Simulation summary

BaCa$_{2}$Zn$_{2}$Si$_{2}$ (space group R$\bar{3}$m); r²SCAN; optical dielectric constant (real part, 633 nm): 17; imaginary permittivity ε″ at 633 nm: 14
HfVCo (space group Imma); r²SCAN; optical dielectric constant (real part, 633 nm): -1.2; imaginary permittivity ε″ at 633 nm: 30